DFT results

## Ta<sub>3</sub>SiC (No. 63)
r2SCAN results
α<sub>V</sub>/3 at 100 K: 3.2 ppm/K
α<sub>V</sub>/3 at 200 K: 4.9 ppm/K
α<sub>V</sub>/3 at 300 K: 5.6 ppm/K
α<sub>V</sub>/3 at 400 K: 6.0 ppm/K
α<sub>V</sub>/3 at 500 K: 6.3 ppm/K
α<sub>V</sub>/3 at 700 K: 6.5 ppm/K

## Al<sub>8</sub>C<sub>3</sub>N<sub>4</sub> (No. 166)
r2SCAN results
α<sub>V</sub>/3 at 200 K: 2.7 ppm/K
α<sub>V</sub>/3 at 300 K: 4.3 ppm/K
α<sub>V</sub>/3 at 400 K: 5.3 ppm/K
α<sub>V</sub>/3 at 500 K: 5.9 ppm/K
α<sub>V</sub>/3 at 700 K: 6.5 ppm/K
α<sub>V</sub>/3 at 1000 K: 6.9 ppm/K

## La<sub>5</sub>Ru<sub>3</sub>Al<sub>2</sub> (No. 199)
r2SCAN results
α<sub>V</sub>/3 at 1000 K: 12.4 ppm/K
α<sub>V</sub>/3 at 1300 K: 12.4 ppm/K

## 211 MAX phase Ti<sub>2</sub>AlC
r2SCAN results
α<sub>V</sub>/3 at 1000 K: 8.3 ppm/K
α<sub>V</sub>/3 at 1300 K: 8.4 ppm/K

## eta2-CuAl
r2SCAN results
α<sub>V</sub>/3 at 1000 K: 14.2 ppm/K